| Crystal | Symmetry | Functional | Largest Cs–ligand distance in the first coordination shell [angstrom] |
|---|---|---|---|
| orthorhombic Cs₂TlCl₃ | Immm, No. 71 | HSE | 3.550 |